First-principles data

HSE06 predicts that a (10$\bar{1}$)-oriented Ta$_3$YN$_6$ surface (#11) (outermost layer N, subsurface Ta, from the bulk band edges) has a surface electron affinity of 4.2 eV.
HSE06 predicts that a (101)-oriented Cd$_2$HgMgSe$_4$ surface (#121) (outermost layer a half-occupied layer of Hg, subsurface Se, from the bulk band edges) has a surface electron affinity of 5.0 eV.
r2SCAN gives a (10$\bar{2}$)-oriented Ta$_2$Ca$_4$O$_9$ surface (#14) (outermost layer Ca$_2$O, subsurface O, from the bulk band edges) a surface electron affinity of 0.7 eV.
r2SCAN gives a (0001)-oriented NiFeTi$_2$Sb$_2$ surface (#160) (outermost layer Sb, subsurface Ni, from the bulk band edges) a surface electron affinity of 4.0 eV.
PBEsol predicts that an atomically thin sheet of ScSbSeTe$_2$ has an electron affinity of 4.3 eV.
HSE06 gives the (10-1) surface of Ba2MgO3 (C2/c) (ending in BaMg over BaO2, from the bulk band edges) a surface electron affinity of -0.7 eV.
r2SCAN predicts that a (110)-oriented stannite-type copper iron tin selenide surface (outermost layer a half-occupied layer of Se, subsurface FeSnSe$_2$, from the bulk band edges) has a surface electron affinity of 5.0 eV.
HSEsol predicts that the (10-10) surface of Ca2CdO3 (P-3m1) (11.7 Å film) has a surface electron affinity of 2.2 eV.
HSE06 gives the (110) surface of LaPtO3 (Pbcm) (ending in 2 O over La, from the bulk band edges) a surface electron affinity of 4.2 eV.
r²SCAN+rVV10 predicts that the (001) surface of chalcopyrite MgSnAs2 (I-42d) (ending in half a plane of As over MgSn, from the bulk band edges) has a surface electron affinity of 4.4 eV.
r2SCAN predicts that a (110)-oriented CdSiN$_2$ surface (#122) (outermost layer N, subsurface CdSi, from the bulk band edges) has a surface electron affinity of 3.8 eV.
HSE06 gives the (01-12) surface of CaIn2HfO6 (R3) (ending in 2 O over CaHf, from the bulk band edges) a surface electron affinity of 2.2 eV.
r2SCAN gives a (001)-oriented Ag$_4$P$_2$S$_7$ surface (#15) (outermost layer Ag, subsurface S, from the bulk band edges) a surface electron affinity of 3.8 eV.
HSE06 predicts that a (310)-oriented chromium(IV) fluoride surface (#15) (outermost layer F, subsurface a half-occupied layer of F, F, a half-occupied layer of F, F, F, Cr$_2$F, 2 F, a half-occupied layer of F, F, 2 Cr, 3 F, a half-occupied layer of F and F, from the bulk band edges) has a surface electron affinity of 7.6 eV.
r²SCAN+U gives a (010)-oriented W$_2$VAlO$_8$ surface (#13) (outermost layer 4 O, subsurface AlV, from the bulk band edges) a surface electron affinity of 3.6 eV.
HSE06 gives the SrTi(PO₄)₂ (101) surface (C2/m) (outermost layer 2 O, subsurface 2 O and P, from the bulk band edges) a surface electron affinity of 4.4 eV.
HSE06 gives the (110) surface of MnV4Se8 (F-43m) (ending in Se (out of VSe) over half a plane of Se, V (out of VSe) and MnV2Se4, from the bulk band edges) a surface electron affinity of 4.8 eV.
r2SCAN predicts that an atomically thin sheet of Zr$_2$Hf$_3$S$_8$Te$_2$ has an electron affinity of 5.0 eV.
r²SCAN+rVV10 predicts that a (100)-oriented In$_2$TeS$_4$ surface (#87) (outermost layer 2 S, subsurface In$_2$Te, from the bulk band edges) has a surface electron affinity of 4.6 eV.
r²SCAN+rVV10 predicts that a (131)-oriented Sn$_5$MgTe$_6$ surface (#12) (outermost layer Te, subsurface MgSn$_5$Te$_4$, from the bulk band edges) has a surface electron affinity of 3.8 eV.
HSE06 predicts that a (100)-oriented Ge$_2$Si surface (#10) (10.3 Å layer with hydrogen surface passivation) has a surface electron affinity of 3.1 eV.
r²SCAN+rVV10 gives a (40$\bar{1}$)-oriented TiGeTe$_6$ surface (#12) (outermost layer Te, subsurface a half-occupied layer of Te, Te, a half-occupied layer of Te and Te, from the bulk band edges) a surface electron affinity of 4.5 eV.
HSE06 gives the (103) surface of stannite Cu2MnSnSe4 (I-42m) (ending in half a plane of Cu over Se and Mn, from the bulk band edges) a surface electron affinity of 5.0 eV.
rMS-RPBEl gives a sheet of LaBrI2 (Cmcm) (1 layer) a surface electron affinity of 3.4 eV.
HSE06 predicts that the (010) surface of Ag2In2SiS6 (Cc) (ending in S (out of SiS4) over SiS3 (out of SiS4) and Ag, from the bulk band edges) has a surface electron affinity of 4.8 eV.
WC gives a (100)-oriented Zn$_4$CdO$_5$ surface (#82) (film thickness 7.3 Å) a surface electron affinity of 4.9 eV.
r2SCAN predicts that the (100) surface of LaNiBi (F-43m) (ending in LaBi over Ni, from the bulk band edges) has a surface electron affinity of 2.8 eV.
TASK predicts that a (100)-oriented AlBN$_2$ surface (#115) (film thickness 4.2 Å) has a surface electron affinity of 3.0 eV.
r²SCAN+rVV10 predicts that the (100) face of ammonium heptafluoroprotactinate(V) (#14) (outermost layer a half-occupied layer of H$_2$F$_2$, subsurface H, from the bulk band edges) has a surface electron affinity of 3.8 eV.
HSE06 gives selenium on the sulfur site (site 4 of 6) in a sheet of Sb$_3$AsS$_6$ (1 of 18 replaced) (remark: doubtful: it relaxed to a cell whose proportions differ from the given one's by over 8%) an electron affinity of 4.1 eV.
r²SCAN+U gives a (01$\bar{1}$5)-oriented BaNi$_3$V$_2$O$_{10}$H$_2$ surface (#166) (outermost layer a half-occupied layer of Ni, subsurface 2 O and OH, from the bulk band edges) a surface electron affinity of 3.2 eV.
HSE06 predicts that a (20$\bar{1}$)-oriented Cu$_2$BaF$_8$ surface (#5) (outermost layer F, subsurface F and Cu, from the bulk band edges) has a surface electron affinity of 7.0 eV.